Calculated properties

Cs3AcSc2Te6 [C2/m] by r2SCAN+rVV10 => energy above hull 30 meV/atom, cohesive energy 4.02 eV/atom, density 5.28 g/cm³, formation energy with spin-orbit coupling -1.547 eV/atom
C7H7MnN7O [Cc] by r2SCAN+rVV10 => energy above hull 319 meV/atom, cohesive energy 4.82 eV/atom, density 1.80 g/cm³
K3Na3HgF8 [R-3m] by r2SCAN => energy above hull 44 meV/atom, cohesive energy 3.54 eV/atom, density 3.63 g/cm³, formation energy with spin-orbit coupling -2.648 eV/atom
MnSc2VO6 [P1] by r2SCAN+U => energy above hull 46 meV/atom, density 4.35 g/cm³
K2YbI4 [I4/mmm] by r2SCAN+rVV10 => energy above hull 92 meV/atom, cohesive energy 3.04 eV/atom, density 3.95 g/cm³, formation energy with spin-orbit coupling -1.594 eV/atom
Pb5Bi17O23(PO4)5 [Cm] by r2SCAN => energy above hull 11 meV/atom, cohesive energy 4.39 eV/atom, density 8.22 g/cm³, formation energy with spin-orbit coupling -1.517 eV/atom
SrV2SiO8 [P-3] by r2SCAN => energy above hull 50 meV/atom, cohesive energy 6.03 eV/atom, density 3.65 g/cm³
C4H14Cl2N2 [P21/c] by r2SCAN+rVV10 => energy above hull 64 meV/atom, cohesive energy 3.85 eV/atom, density 1.36 g/cm³
Cs2PbPuO6 [C2/m] by r2SCAN => energy above hull 71 meV/atom, cohesive energy 4.39 eV/atom, density 7.65 g/cm³, formation energy with spin-orbit coupling -1.973 eV/atom
TlCrF4 [C2/c] by r2SCAN+U => energy above hull 0.0 meV/atom, density 6.30 g/cm³, formation energy with spin-orbit coupling -2.694 eV/atom
C8H10N2O4 [P-1] by r2SCAN+rVV10 => energy above hull 181 meV/atom, cohesive energy 4.84 eV/atom, density 1.61 g/cm³
Li2Sr3Zn2P4 [P-3m1] by r2SCAN => energy above hull 20 meV/atom, cohesive energy 3.27 eV/atom, density 3.75 g/cm³